Crystal	Symmetry	Theory	Result
KNaTe	F-43m	DFT-LDA	unit-cell volume 432.3 Å³; number of atoms in the cell 12; volume per atom 36.03 Å³
Ca2MnAs2	Cmc21	r²SCAN	volume of the unit cell (20 atoms) 488.6 Å³
cubic GaCd3Au4Mg4	P-43m	GGA-PBEsol	conventional cell volume 256.2 Å³; number of formula units Z 1; volume per atom 21.35 Å³
monoclinic Zn2Li2RbCsS4	C2	HSE	unit cell volume 463.1 Å³; number of formula units Z 2
tetragonal ThCaH4	P4/mmm	r²SCAN	cell volume (Z = 1) 79.74 Å³
tetragonal ZnNi3Fe2	P4/mmm	MACE-MPA-0 (machine-learned potential)	volume of the unit cell 139.7 Å³; number of atoms in the cell 12
hexagonal triiron silicide (Fe3Si)	P6_3/mmc	r²SCAN	unit-cell volume 91.60 Å³; number of atoms in the cell 8; volume per atom 11.45 Å³
AlNb4C3 MAX phase	-	vdW-DF-cx	volume of the conventional unit cell 205.1 Å³; number of formula units Z 2
orthorhombic Mn3ClF5	Cmmm	r2SCAN+U	unit-cell volume (36 atoms) 517.3 Å³
tetragonal ThPt2S4	I4_1/a	r2SCAN+D4	cell volume 562.0 Å³; number of formula units Z 4
trigonal AlGaNSb	P3m1	GGA-PBEsol	cell volume (Z = 1) 74.25 Å³
BiCuSeTe	R-3m	GGA-PBEsol	unit cell volume (hexagonal axes) 632.7 Å³; number of formula units Z 6; volume per atom 26.36 Å³